Calculated properties

compound & space group & functional & result \\
\hline
SrLaPt$_{2}$ & Amm2, No. 38 & DFT-r2SCAN & cell volume V (8 atoms) 205.4 Å³; volume per atom 25.68 Å³ \\
MgB$_{2}$C$_{2}$ & Pnnm, No. 58 & DFT-r2SCAN & cell volume V (10 atoms) 91.97 Å³ \\